Ba₈Ga₂Ge (#12)
functional: r2SCAN
stiffness coefficient c44: 10.9 GPa
stiffness coefficient c55: 3.8 GPa
stiffness coefficient c66: 12.1 GPa
stiffness coefficient c15: -3.8 GPa
stiffness coefficient c25: -1.1 GPa
stiffness coefficient c35: -2.8 GPa